Calculated properties

formula; space group; theory; compression modulus [GPa]
Ba3Rh2HfO9; #164; r²SCAN; 173